Simulation summary

We ran r2SCAN with HSE06 band edges on a Li_i center in MoO3 (P63/m) (remark: further charges may be stable) and found that its 300 K emission peak width (FWHM) for capture of a VBM hole by the 0 charge state is 0.64 eV.